Calculated properties

With r2SCAN + spin-orbit coupling, we obtain for alpha-Ta2C (remark: The undoped crystal's own electrons and holes change the coefficient by 10 μV/K or more up to 10²¹ per cm³ at 300 K, up to 10²¹ at 600 K and up to 10²¹ at 900 K, and the second set's often at heavier doping and lower temperature too. Those values, of which some even have their sign reversed, hang on the overlap, and on giving electrons and holes the same relaxation time. r2SCAN can close a real gap. HSE06 gives these bands no gap) a S_undoped(300 K) of -27 uV/K, a S_undoped(600 K) of -51 uV/K and a S_undoped(900 K) of -67 uV/K.
Calculations on BaAgSeF (space group P4/nmm, tetragonal) with r2SCAN + spin-orbit coupling yield a thermopower S (undoped, a direction, 900 K) of -346 uV/K and a thermoelectric power of the undoped crystal parallel to the c axis at 900 K of -1028 uV/K.
Calculations on SrH2 (space group P63/mmc) with r2SCAN + spin-orbit coupling yield a thermopower S (undoped, a direction, 900 K) of 349 uV/K and a thermoelectric power of the undoped crystal parallel to the c axis at 900 K of -903 uV/K.
With r2SCAN + spin-orbit coupling, we obtain for Tl2PbZrSe4 (space group C2/c, monoclinic) (remark: The undoped crystal's own electrons and holes change the coefficient by 10 μV/K or more up to 10¹⁸ per cm³ at 900 K, and the second set's often at heavier doping and lower temperature too. Those values hang on the gap, and on giving electrons and holes the same relaxation time. r2SCAN usually makes a gap too narrow. HSE06 gives these bands a gap of 0.82 eV) a S_undoped(300 K) of 122 uV/K, a S_undoped(600 K) of 87 uV/K and a S_undoped(900 K) of 118 uV/K.